First-principles data

formula, space group, functional, result
Pd2MgP, #62, DFT-r2SCAN, plasma frequency ω_p 2.44 eV; √⟨v_F²⟩ 3.75 ×10⁵ m/s; product of resistivity and mean free path 34.0 ×10⁻¹⁶ Ω m²; lowest plasma frequency ω_p 1.93 eV; Drude plasma energy (maximum over directions) 2.81 eV; electrical resistivity times electron mean free path (ρ·λ) for transport along the best axis 26.6 ×10⁻¹⁶ Ω m²
AlAgMgSc, #216, DFT-r2SCAN, plasma frequency ω_p 5.26 eV; √⟨v_F²⟩ 7.58 ×10⁵ m/s; product of resistivity and mean free path 13.6 ×10⁻¹⁶ Ω m²
Ti6GaSb, Pm-3, DFT-r2SCAN, plasma frequency ω_p 2.19 eV; √⟨v_F²⟩ 1.79 ×10⁵ m/s; product of resistivity and mean free path 19.6 ×10⁻¹⁶ Ω m²
NiSr2O4, #227, r2SCAN+U, plasma frequency ω_p 1.08 eV; √⟨v_F²⟩ 1.11 ×10⁵ m/s; product of resistivity and mean free path 56.3 ×10⁻¹⁶ Ω m²; spin polarization of the current -100 %
MgSn2, Fddd, DFT-r2SCAN, plasma frequency ω_p 7.04 eV; √⟨v_F²⟩ 10.3 ×10⁵ m/s; product of resistivity and mean free path 10.8 ×10⁻¹⁶ Ω m²; lowest plasma frequency ω_p 6.13 eV; Drude plasma energy (maximum over directions) 8.18 eV; electrical resistivity times electron mean free path (ρ·λ) for transport along the best axis 8.35 ×10⁻¹⁶ Ω m²
AlNiLa, #14, DFT-r2SCAN, plasma frequency ω_p 2.18 eV; √⟨v_F²⟩ 3.22 ×10⁵ m/s; product of resistivity and mean free path 35.7 ×10⁻¹⁶ Ω m²; lowest plasma frequency ω_p 1.85 eV; Drude plasma energy (maximum over directions) 2.68 eV; electrical resistivity times electron mean free path (ρ·λ) for transport along the best axis 26.4 ×10⁻¹⁶ Ω m²
Cu6ScSi2, #123, DFT-r2SCAN, plasma frequency ω_p 5.65 eV; √⟨v_F²⟩ 6.93 ×10⁵ m/s; product of resistivity and mean free path 11.2 ×10⁻¹⁶ Ω m²; lowest plasma frequency ω_p 5.49 eV; Drude plasma energy (maximum over directions) 5.96 eV; electrical resistivity times electron mean free path (ρ·λ) for transport along the best axis 10.4 ×10⁻¹⁶ Ω m²
Mo5Nb, #65, DFT-r2SCAN, plasma frequency ω_p 7.40 eV; √⟨v_F²⟩ 8.27 ×10⁵ m/s; product of resistivity and mean free path 7.86 ×10⁻¹⁶ Ω m²; lowest plasma frequency ω_p 7.29 eV; Drude plasma energy (maximum over directions) 7.59 eV; electrical resistivity times electron mean free path (ρ·λ) for transport along the best axis 7.65 ×10⁻¹⁶ Ω m²
Fe4ZrB4, #137, DFT-r2SCAN, plasma frequency ω_p 1.68 eV; √⟨v_F²⟩ 1.83 ×10⁵ m/s; product of resistivity and mean free path 35.4 ×10⁻¹⁶ Ω m²; lowest plasma frequency ω_p 1.27 eV; Drude plasma energy (maximum over directions) 1.84 eV; electrical resistivity times electron mean free path (ρ·λ) for transport along the best axis 30.8 ×10⁻¹⁶ Ω m²
In2Zr6ON, #139, DFT-r2SCAN, plasma frequency ω_p 2.57 eV; √⟨v_F²⟩ 2.36 ×10⁵ m/s; product of resistivity and mean free path 19.9 ×10⁻¹⁶ Ω m²; lowest plasma frequency ω_p 2.56 eV; Drude plasma energy (maximum over directions) 2.58 eV; electrical resistivity times electron mean free path (ρ·λ) for transport along the best axis 19.0 ×10⁻¹⁶ Ω m²
Pt2PdRuLa6, #146, DFT-r2SCAN, plasma frequency ω_p 2.08 eV; √⟨v_F²⟩ 2.49 ×10⁵ m/s; product of resistivity and mean free path 31.9 ×10⁻¹⁶ Ω m²; lowest plasma frequency ω_p 2.01 eV; Drude plasma energy (maximum over directions) 2.22 eV; electrical resistivity times electron mean free path (ρ·λ) for transport along the best axis 26.9 ×10⁻¹⁶ Ω m²
YSrB12, #225, DFT-r2SCAN, plasma frequency ω_p 4.04 eV; √⟨v_F²⟩ 9.41 ×10⁵ m/s; product of resistivity and mean free path 28.6 ×10⁻¹⁶ Ω m²
ZnPd3Sr2As4, #115, DFT-r2SCAN, plasma frequency ω_p 3.70 eV; √⟨v_F²⟩ 6.37 ×10⁵ m/s; product of resistivity and mean free path 23.5 ×10⁻¹⁶ Ω m²; lowest plasma frequency ω_p 2.29 eV; Drude plasma energy (maximum over directions) 4.24 eV; electrical resistivity times electron mean free path (ρ·λ) for transport along the best axis 18.1 ×10⁻¹⁶ Ω m²
Al2Ag3Ca, #191, DFT-r2SCAN, plasma frequency ω_p 5.59 eV; √⟨v_F²⟩ 8.35 ×10⁵ m/s; product of resistivity and mean free path 14.1 ×10⁻¹⁶ Ω m²; lowest plasma frequency ω_p 4.96 eV; Drude plasma energy (maximum over directions) 6.68 eV; electrical resistivity times electron mean free path (ρ·λ) for transport along the best axis 11.3 ×10⁻¹⁶ Ω m²
KRh2Se4, P2/m, r2SCAN+rVV10, plasma frequency ω_p 1.47 eV; √⟨v_F²⟩ 1.62 ×10⁵ m/s; product of resistivity and mean free path 39.8 ×10⁻¹⁶ Ω m²; lowest plasma frequency ω_p 0.83 eV; Drude plasma energy (maximum over directions) 1.84 eV; electrical resistivity times electron mean free path (ρ·λ) for transport along the best axis 27.0 ×10⁻¹⁶ Ω m²
Zn4Cu3Pt2, #12, DFT-r2SCAN, plasma frequency ω_p 6.84 eV; √⟨v_F²⟩ 9.75 ×10⁵ m/s; product of resistivity and mean free path 10.8 ×10⁻¹⁶ Ω m²; lowest plasma frequency ω_p 5.74 eV; Drude plasma energy (maximum over directions) 7.75 eV; electrical resistivity times electron mean free path (ρ·λ) for transport along the best axis 8.68 ×10⁻¹⁶ Ω m²
Ca2AgZn4Al3, P-4m2, DFT-r2SCAN, plasma frequency ω_p 5.98 eV; √⟨v_F²⟩ 7.86 ×10⁵ m/s; product of resistivity and mean free path 11.3 ×10⁻¹⁶ Ω m²; lowest plasma frequency ω_p 5.64 eV; Drude plasma energy (maximum over directions) 6.14 eV; electrical resistivity times electron mean free path (ρ·λ) for transport along the best axis 10.3 ×10⁻¹⁶ Ω m²
Mg5YCa2, #139, DFT-r2SCAN, plasma frequency ω_p 4.04 eV; √⟨v_F²⟩ 5.05 ×10⁵ m/s; product of resistivity and mean free path 16.2 ×10⁻¹⁶ Ω m²; lowest plasma frequency ω_p 3.91 eV; Drude plasma energy (maximum over directions) 4.29 eV; electrical resistivity times electron mean free path (ρ·λ) for transport along the best axis 15.7 ×10⁻¹⁶ Ω m²
Ga2Zn8Ag, #12, DFT-r2SCAN, plasma frequency ω_p 5.81 eV; √⟨v_F²⟩ 9.80 ×10⁵ m/s; product of resistivity and mean free path 15.5 ×10⁻¹⁶ Ω m²; lowest plasma frequency ω_p 4.85 eV; Drude plasma energy (maximum over directions) 7.03 eV; electrical resistivity times electron mean free path (ρ·λ) for transport along the best axis 11.2 ×10⁻¹⁶ Ω m²
Rh2TcTi3, #123, DFT-r2SCAN, plasma frequency ω_p 4.24 eV; √⟨v_F²⟩ 4.14 ×10⁵ m/s; product of resistivity and mean free path 11.9 ×10⁻¹⁶ Ω m²; lowest plasma frequency ω_p 3.30 eV; Drude plasma energy (maximum over directions) 4.63 eV; electrical resistivity times electron mean free path (ρ·λ) for transport along the best axis 10.0 ×10⁻¹⁶ Ω m²
TiRhPdGa, I-4m2, DFT-r2SCAN, plasma frequency ω_p 2.03 eV; √⟨v_F²⟩ 3.39 ×10⁵ m/s; product of resistivity and mean free path 43.3 ×10⁻¹⁶ Ω m²; lowest plasma frequency ω_p 1.62 eV; Drude plasma energy (maximum over directions) 2.67 eV; electrical resistivity times electron mean free path (ρ·λ) for transport along the best axis 26.7 ×10⁻¹⁶ Ω m²
Sn2Pd6As, #189, DFT-r2SCAN, plasma frequency ω_p 4.22 eV; √⟨v_F²⟩ 7.57 ×10⁵ m/s; product of resistivity and mean free path 21.9 ×10⁻¹⁶ Ω m²; lowest plasma frequency ω_p 4.12 eV; Drude plasma energy (maximum over directions) 4.26 eV; electrical resistivity times electron mean free path (ρ·λ) for transport along the best axis 21.1 ×10⁻¹⁶ Ω m²
Ni12CrHf3, #123, DFT-r2SCAN, plasma frequency ω_p 2.44 eV; √⟨v_F²⟩ 2.16 ×10⁵ m/s; product of resistivity and mean free path 32.1 ×10⁻¹⁶ Ω m²; lowest plasma frequency ω_p 2.04 eV; Drude plasma energy (maximum over directions) 2.62 eV; electrical resistivity times electron mean free path (ρ·λ) for transport along the best axis 24.8 ×10⁻¹⁶ Ω m²
Mn2CuO6, #162, r2SCAN+U, plasma frequency ω_p 1.46 eV; √⟨v_F²⟩ 1.39 ×10⁵ m/s; product of resistivity and mean free path 34.8 ×10⁻¹⁶ Ω m²; lowest plasma frequency ω_p 1.40 eV; Drude plasma energy (maximum over directions) 1.57 eV; electrical resistivity times electron mean free path (ρ·λ) for transport along the best axis 31.0 ×10⁻¹⁶ Ω m²